Simulation summary

Q: What does DFT-r2SCAN give for monoclinic Y5AsP3 (Cm)?
A: The net magnetic moment per f.u. is 0.00 μ_B.

Task: estimate the DFT-r2SCAN result for orthorhombic MnAl6.
Answer: net magnetic moment per f.u. 0.00 μ_B